r2SCAN+rVV10 gives MnGeTe$_{2}$ [I4$_{1}$/amd] a unit cell volume of 403.4 Å³ and a number of atoms in the cell of 16.

r²SCAN predicts that Al$_{5}$Rh$_{3}$O$_{12}$ [R3] has a unit cell volume (hexagonal axes, Z = 3) of 558.6 Å³ and a volume per atom of 9.310 Å³.

r2SCAN+rVV10 predicts that YSbTe [I4/mmm] has a unit cell volume (Z = 4) of 336.6 Å³.

MACE-MPA-0+D3(BJ) (machine-learned potential) predicts that AlGaS$_{2}$Se [Cmc2$_{1}$] has a unit cell volume (20 atoms) of 412.5 Å³ and a volume per atom of 20.63 Å³.

r2SCAN+rVV10 predicts that Sc$_{4}$AgC$_{2}$I [P$\bar{6}$m2] has a unit cell volume (8 atoms) of 142.4 Å³.

r²SCAN gives WNi$_{3}$ [I4/mmm] a unit cell volume (8 atoms) of 92.69 Å³.

LDA gives B$_{7}$NP$_{6}$ [I$\bar{4}$m2] a unit cell volume of 293.5 Å³, a number of formula units Z of 2 and a volume per atom of 10.48 Å³.

r²SCAN gives BaPt$_{4}$Sn$_{2}$ [I4/mcm] a unit cell volume of 591.9 Å³, a number of formula units Z of 4 and a volume per atom of 21.14 Å³.

GGA-PBE predicts that LiAgB$_{2}$C$_{2}$ [P$\bar{3}$m1] has a unit cell volume (Z = 1) of 53.16 Å³.

HSE predicts that Ba7Sb4O [C2/m] has a unit cell volume of 1029 Å³ and a number of atoms in the cell of 24.

r2SCAN+U gives Mg30ZnTiO32 [P4/mmm] a unit cell volume of 599.7 Å³ and a number of atoms in the cell of 64.

GGA-PBEsol predicts that Ca$_{3}$Y$_{5}$As$_{4}$ [R$\bar{3}$m] has a unit cell volume (hexagonal axes) of 1074 Å³ and a number of atoms in the cell of 36.

LDA predicts that Cd$_{3}$Zn$_{2}$Te$_{5}$ [I$\bar{4}$m2] has a unit cell volume of 605.2 Å³ and a number of formula units Z of 2.

r²SCAN gives Sr$_{3}$Sn$_{2}$O$_{7}$ [Cmcm] a unit cell volume (Z = 4) of 685.2 Å³.

GGA-PBEsol predicts that BaMg$_{3}$Se$_{4}$ [P6$_{3}$/mmc] has a unit cell volume (Z = 2) of 372.7 Å³ and a volume per atom of 23.29 Å³.

r2SCAN+rVV10 gives PuCI [C2/m] a unit cell volume (Z = 4) of 293.6 Å³.

r²SCAN predicts that RuIrAs$_{3}$S [P$\bar{1}$] has a unit cell volume of 204.0 Å³ and a number of formula units Z of 2.

MACE-MPA-0 (machine-learned potential) gives InAlZnO$_{4}$ [R3m] a unit cell volume (hexagonal axes) of 244.3 Å³ and a number of atoms in the cell of 21.

HSE predicts that Zr$_{2}$FePtSb$_{2}$ [I$\bar{4}$2d] has a unit cell volume of 475.7 Å³, a number of formula units Z of 4 and a volume per atom of 19.82 Å³.

r²SCAN predicts that RbSrCaO$_{6}$I [R3] has a unit cell volume (hexagonal axes) of 484.8 Å³ and a number of formula units Z of 3.

MACE-MPA-0 (machine-learned potential) predicts that Sc$_{3}$PtIn$_{2}$ [P4/mmm] has a unit cell volume (6 atoms) of 127.0 Å³.

r2SCAN+U+rVV10 predicts that CsHg2MnI8 [P-1] has a unit cell volume (Z = 1) of 489.7 Å³.

r²SCAN gives La8Zn2Si [C2/m] a unit cell volume (22 atoms) of 675.0 Å³.

optB88-vdW gives Ba4TeSe3 [R-3m] a unit cell volume (hexagonal axes) of 931.6 Å³ and a number of atoms in the cell of 24.